yttrium nickel borocarbide in I4/mmm / PBEsol / volume of the unit cell (12 atoms) 126.6 Å³